DFT results

According to r²SCAN, Re8OsPt intermetallic (space group P-3m1) has a TD-DFT optical penetration depth δ_p at λ = 30.4 nm of 29.0 nm, a TD-DFT optical penetration depth δ_p at λ = 58.4 nm of 3.9 nm, a TDDFT reflectance at 30.4 nm of 0.47 % and a TDDFT reflectance at 58.4 nm of 45.2 %. According to r²SCAN, RePtBe4 intermetallic (space group F-43m) has a TD-DFT optical penetration depth δ_p at λ = 30.4 nm of 22.8 nm, a TD-DFT optical penetration depth δ_p at λ = 58.4 nm of 9.3 nm, a TDDFT reflectance at 30.4 nm of 0.76 % and a TDDFT reflectance at 58.4 nm of 18.1 %. According to r²SCAN, Cr2SiO4 (space group Fddd) has a TD-DFT optical penetration depth δ_p at λ = 30.4 nm of 20.4 nm, a TD-DFT optical penetration depth δ_p at λ = 58.4 nm of 6.5 nm, a TDDFT reflectance at 30.4 nm of 0.58 % and a TDDFT reflectance at 58.4 nm of 13.2 %.